Simulation summary

| compound | space group | measured | theory | optical index n | birefringence magnitude |
|---|---|---|---|---|---|
| ScAl₂O₃N | R3m, no. 160 | - | r2SCAN, of the electrons alone, at long wavelengths | 1.973 | 0.046 |
| Ca3Co(CN)3 | P63/m | - | r2SCAN, of the electrons alone, at long wavelengths | 2.407 | 0.276 |
| CaZn(SeCN)₄ | P1, no. 1 | - | r2SCAN, of the electrons alone, at long wavelengths | 1.741 | 0.296 |
| UO₂(SO₃) | P2₁/m, no. 11 | - | r2SCAN, of the electrons alone, at long wavelengths | 1.782 | 0.244 |
| Sr₂Nb₂O₇ | Ima2, no. 46 | Sr2Nb2O7 (Cmc21): refractive index 2.16 (at 589 nm, middle principal value) | r2SCAN, of the electrons alone, at long wavelengths | 2.143 | 0.067 |
| PaBO4 | I41/amd | - | r2SCAN, of the electrons alone, at long wavelengths | 2.247 | 0.004 |
| YB₃O₆ | P6̄m2, no. 187 | - | r2SCAN, of the electrons alone, at long wavelengths | 1.493 | 0.019 |
| SmNbO₄ | C2/c, no. 15 | - | r2SCAN, of the electrons alone, at long wavelengths | 2.110 | 0.109 |
| ScCuAsCl | P3̄m1, no. 164 | - | r2SCAN, of the electrons alone, at long wavelengths | 3.053 | 1.217 |
| ZrV2O6I2 | P-3m1 | - | r2SCAN, of the electrons alone, at long wavelengths | 1.804 | 0.203 |
| BaSnGe₃O₉ | P6̄c2, no. 188 | - | r2SCAN, of the electrons alone, at long wavelengths | 1.741 | 0.005 |
| Sr3CdZn5O9 | Cc | - | r2SCAN, of the electrons alone, at long wavelengths | 1.974 | 0.023 |
| SrBi₂O₃(TeO₃) | Cmc2₁, no. 36 | - | r2SCAN, of the electrons alone, at long wavelengths | 2.214 | 0.021 |
| Sr₂CdO₂Cl₂ | C2/m, no. 12 | - | r2SCAN, of the electrons alone, at long wavelengths | 1.808 | 0.028 |
| thortveitite (Sc₂Si₂O₇) | - | refractive index 1.803 (at 589 nm, greatest principal value) | r2SCAN, of the electrons alone, at long wavelengths | 1.826 | 0.077 |
| LiBaPO₄ | P31c, no. 159 | - | r2SCAN, of the electrons alone, at long wavelengths | 1.642 | 0.019 |